First-principles data

## inverse spinel diiron nickel tetraoxide in Imma, no. 74
B3LYP results
formation energy from the elements: -1.7 eV/atom
experimental value: NiFe2O4 (trevorite, Fd-3m): formation enthalpy -258.1 kcal/mol, or -1.599 eV/atom

## monolayer SnSe on Tl(0001)
r2SCAN+rVV10 with HSE06 band edges results
remark: this method failed a lab check: a barrier's change between two contacts, against spectra
φBn: 0.441 eV
φBp: 1.104 eV

## Sr2CrPt3As4 in P-4m2
r²SCAN results
As 4p orbital occupancy per atom: 3.8
As 4p-band center vs. EF (occupied states): -3.99 eV

## Cl6KRu in R-3, no. 148
r2SCAN+rVV10 results
electron density-of-states effective mass: 8.0 mₑ
CB effective density of states at 300 K: 5.6e+20 per cm³
splitting between the lowest CB and the next like-spin CB: 0.00 eV
hole mass: 4.5 mₑ
hole DOS mass mdh: 11 mₑ
valence band effective density of states Nv at 300 K: 9e+20 per cm³

## Ag2CdSe8Sn3 in R-3m, no. 166
r2SCAN+rVV10 results
magnetization M: 0.0 μB per atom

## MoPt2Au2 in P-3m1
MACE-MPA-0 (machine-learned potential) results
lowest optical-branch frequency at the BZ center (negative for an imaginary mode): 24.14 cm⁻¹

## BiInNi2Zr2 in I-42d, no. 122, mobile electrons
HSE06+SOC results
thermopower S with 1e+18 carriers/cm³ at 900 K: -160 μV/K
thermopower S with 1e+19 carriers/cm³ at 900 K: -250 μV/K
thermopower S with 1e+20 carriers/cm³ at 900 K: -266 μV/K
thermopower S with 1e+21 carriers/cm³ at 900 K: -104 μV/K

## ordered Ba0.5Sr0.5BiCuS3 in Amm2, no. 38
WC results
remark: doubtful
average electron effective mass: 0.35 mₑ